[PET-OMat-S (machine-learned potential)] Y2Ge3 (Immm, No. 71): lowest zone-center optical phonon frequency (negative if imaginary) = 87.72 cm⁻¹
[HSE06+D3(BJ)] CO2 (R-3c): lowest zone-center optical phonon frequency (negative if imaginary) = 10.41 cm⁻¹
[PBEsol] NbPdSi (P63/mmc): lowest zone-center optical phonon frequency (negative if imaginary) = -85.37 cm⁻¹
[PBEsol] Zn2Y2Cu2As3P (Cm, No. 8): lowest zone-center optical phonon frequency (negative if imaginary) = 65.55 cm⁻¹